First-principles data

Crystal & Space group & Case & Theory & Remark & Number of unpaired electrons in the +1 charge state & Number of unpaired electrons in the 0 charge state \\
\hline
α-Al2O3 & R-3c & interstitial Na & r2SCAN with HSE06 band edges & further charges may be stable & 0.00 & 1 \\